Calculated properties

MS2 predicts that Tl$_{2}$SnS$_{3}$ (C2/m, #12) has a unit cell volume (24 atoms) of 668.9 Å³.

LDA gives Sr$_{4}$CdPbP$_{2}$As$_{2}$ (Pm, #6) a cell volume V of 274.5 Å³ and a number of atoms in the cell of 10.

GGA-PBEsol gives NbNi$_{4}$Sn (F-43m, #216) a unit cell volume (24 atoms) of 307.5 Å³.

LDA predicts that Ga$_{3}$Al$_{3}$PAs$_{5}$ (P3m1, #156) has a cell volume of 262.6 Å³ and a number of atoms in the cell of 12.